* Sc3Cu2 in I4/mmm, under 4 GPa pressure: r²SCAN lowest zone-center optical phonon frequency (negative if imaginary) 121.8 cm-1
* YZrAl2 in Pmmm: r²SCAN CIELAB lightness L* 77, CIELAB a* (+ red, − green) 1, color parameter b* 1, CIELAB chroma 2
* Y3MgN in Cmmm: r²SCAN number of electrons in occupied 4d states per Y atom 2.0, occupied Y 4d band center relative to the Fermi level -1.44 eV, number of electrons in occupied 2p states per N atom 4.2, occupied N 2p band center relative to the Fermi level -3.67 eV
* PtTeSe/PtSTe vdW heterojunction: HSE06 with r2SCAN's spin-orbit shift computed bandgap of PtSTe 1.23 eV, computed bandgap of PtTeSe 1.13 eV
* O3-sodium chromite in R-3m: Boltzmann equation in r2SCAN+U wave-like tunneling fraction of the lattice thermal conductivity at 300 K from the Boltzmann transport equation with r2SCAN+U 0.65 %, mean relative phonon linewidth at 300 K (BTE, r2SCAN+U) 0.99 %
* AgS2Cl in C2/m: r2SCAN+rVV10 E_hull 37 meV per atom, cohesive energy of the solid 2.96 eV/atom, density ρ 3.85 g/cm^3
* LaAs2 in P21/c, Ge on As's site, site 4e at 0.28 0.62 0.45, in the growth that favours it most: r2SCAN+rVV10 with HSE06 band edges formation energy E_f of the defect with charge +1 for a Fermi level at the top of the valence band 1.20 eV, formation energy E_f of the defect with charge 0 for a Fermi level at the top of the valence band 0.97 eV, formation energy E_f of the defect with charge -1 for a Fermi level at the top of the valence band 1.11 eV
* CaCo2F6 in P-31m: r2SCAN+U and HSE06 highest polar longitudinal optical phonon frequency 514 cm-1